Calculated properties

PET-OMAD-S (machine-learned potential) gives Na3Y2LuS6 (C2/m) a cell volume V of 523.5 Å³, a number of formula units Z of 2 and a volume per atom of 21.81 Å³.